DFT results

DFT (r2SCAN) run on WNi2P4 (space group P-6m2) finished: magnetic moment per formula unit = 0.00 μB
r2SCAN+rVV10 run on InHfPSe6 (space group P-1) finished: magnetic moment per formula unit = 0.00 μB
DFT (r2SCAN) run on CrRu2Pt6 (space group C2/m) (remark: not the ground state; doubtful) finished: magnetic moment per formula unit = 0.45 μB
DFT (r2SCAN) run on YPtSn (space group Imm2) finished: magnetic moment per formula unit = 0.00 μB
rSCAN run on 3R-AgCrO2 (remark: other calculations of this phase find no net moment) finished: magnetic moment per formula unit = 3.0 μB
DFT (PBEsol) run on Ni9AuSb2 (space group P4/mmm) finished: magnetic moment per formula unit = 0.30 μB
DFT (PBEsol) run on PbAs (space group Fm-3m) finished: magnetic moment per formula unit = 0.00 μB
PBE0 run on BaNiF4 (space group Cmc21) (remark: in its own antiferromagnetic order) finished: magnetic moment per formula unit = 0.00 μB
r2SCAN+rVV10 run on K2Ga3Te4 (space group C2/m) finished: magnetic moment per formula unit = 0.00 μB
r2SCAN+rVV10 run on Rb2MnTaS4 (space group P4222) (remark: the magnetic order is undecided) finished: magnetic moment per formula unit = 4.0 μB
r2SCAN+rVV10 run on double perovskite Cs2NaScCl6 finished: magnetic moment per formula unit = 0.00 μB
PBE+U run on EuPt4C (space group Pnma) (remark: another spin order may be lower) finished: magnetic moment per formula unit = 7.01 μB
DFT (r2SCAN) run on HoAl3SiC4 (space group P3m1) (remark: 4f moments left out) finished: magnetic moment per formula unit = 0.00 μB
DFT (r2SCAN) run on Li2RuO3 (space group C2/m) (remark: the magnetic order is undecided) finished: magnetic moment per formula unit = 0.00 μB
PBE+U run on Cr4Ir2O9F2 (space group C2/m) (remark: another spin order may be lower) finished: magnetic moment per formula unit = 10.40 μB
DFT (r2SCAN) run on K8Zn11GeS16 (space group C2) finished: magnetic moment per formula unit = 0.00 μB
DFT (r2SCAN) run on Li60Ta11NbO60 (space group C2/m) finished: magnetic moment per formula unit = 0.00 μB
DFT (r2SCAN) run on In2Ti5O12 (space group C2/m) finished: magnetic moment per formula unit = 0.00 μB
DFT (r2SCAN) run on Li2MgHf2N4 (space group P63/mmc) finished: magnetic moment per formula unit = 0.00 μB
BLYP run on CrSnO4 (space group Cmmm) finished: magnetic moment per formula unit = 2.00 μB
DFT (r2SCAN) run on Cu(HSO4)2 (space group P21/c) finished: magnetic moment per formula unit = 1.00 μB
hybrid DFT (HSE06) run on HoH2O2Cl (space group P21/m) (remark: other calculations of this phase find no net moment) finished: magnetic moment per formula unit = 4.00 μB
hybrid DFT (HSE06) run on GaAl3O6 (space group P21/c) finished: magnetic moment per formula unit = 0.00 μB
DFT (r2SCAN) run on Al3B (space group P-3m1) finished: magnetic moment per formula unit = 0.00 μB
r2SCAN+rVV10 run on MgHgAuAlO4 (space group P2/m) finished: magnetic moment per formula unit = 0.00 μB
DFT (PBEsol) run on MgZn3S4 (space group C2) finished: magnetic moment per formula unit = 0.00 μB
optPBE-vdW run on MoFe4 (space group I4/m) finished: magnetic moment per formula unit = 8.30 μB
DFT (r2SCAN) run on Ca2ThZrSb2 (space group P-4m2) finished: magnetic moment per formula unit = 0.00 μB
DFT (r2SCAN) run on BaS2O6F2 (space group P-3m1) finished: magnetic moment per formula unit = 0.00 μB
r2SCAN+rVV10 run on SnSe5 (space group C2/m) finished: magnetic moment per formula unit = 0.00 μB
DFT (r2SCAN) run on BaAuTlPb2 (space group I4mm) finished: magnetic moment per formula unit = 0.00 μB
DFT (r2SCAN) run on La3ZnO (space group Imma) finished: magnetic moment per formula unit = 0.00 μB